First-principles data

Crystal & Space group & Functional & Result \\
\hline
cubic ScZrCoIr & F$\bar{4}$3m & r2SCAN & shear modulus 74.1 GPa; Young's modulus of elasticity 192 GPa; lateral contraction ratio ν 0.30; density ρ 9.57 g/cm^3; bulk modulus B 157 GPa; universal elastic anisotropy (A$_{U}$) 0.01 \\
CrRh6In5 & Cmmm & r2SCAN & shear modulus 70.1 GPa; Young's modulus of elasticity 185 GPa; lateral contraction ratio ν 0.32; density ρ 10.7 g/cm^3; bulk modulus B 172 GPa; universal elastic anisotropy (A$_{U}$) 0.79 \\
CoSc7Cl12 & R-3 & r2SCAN & shear modulus 20.0 GPa; Young's modulus of elasticity 48.8 GPa; lateral contraction ratio ν 0.22; density ρ 2.84 g/cm^3; bulk modulus B 28.8 GPa; universal elastic anisotropy (A$_{U}$) 0.31 \\
Ba2Fe3F10 & P21/c & r2SCAN+U & shear modulus 24 GPa; Young's modulus of elasticity 63 GPa \\
rhombohedral TiNb$_{2}$MoC$_{4}$ & R$\bar{3}$m & r2SCAN & shear modulus 207 GPa; Young's modulus of elasticity 507 GPa \\
triclinic C$_{7}$H$_{6}$Cl$_{2}$O$_{3}$S & P$\bar{1}$ & r2SCAN+rVV10 & shear modulus 4.2 GPa; Young's modulus of elasticity 11.4 GPa; lateral contraction ratio ν 0.37; density ρ 1.77 g/cm^3; bulk modulus B 13.6 GPa; universal elastic anisotropy (A$_{U}$) 5.2 \\
tetragonal V$_{2}$NiB$_{2}$ & P4/mbm & r2SCAN & shear modulus 172 GPa; Young's modulus of elasticity 427 GPa; lateral contraction ratio ν 0.24; density ρ 6.53 g/cm^3; bulk modulus B 279 GPa; universal elastic anisotropy (A$_{U}$) 1.0 \\
tetragonal Sc$_{4}$CoRh$_{3}$ & P4/mmm & r2SCAN & shear modulus 62.9 GPa; Young's modulus of elasticity 163 GPa; lateral contraction ratio ν 0.30; density ρ 6.97 g/cm^3; bulk modulus B 135 GPa; universal elastic anisotropy (A$_{U}$) 0.05 \\